ZrNi5Al4 (P4/mmm)
functional: EAM (force field)
cell volume (10 atoms): 139.0 Å³

K3TeO3F3 (R3)
functional: PBEsol
cell volume (hexagonal axes): 516.6 Å³
number of formula units Z: 3

Al6InCu16La6 (Fm-3m, no. 225)
functional: r2SCAN
cell volume (116 atoms): 2069 Å³
volume per atom: 17.84 Å³

WLuN3 (R3c, no. 161)
functional: SevenNet-0 (machine-learned potential)
cell volume (hexagonal axes): 371.8 Å³
number of formula units Z: 6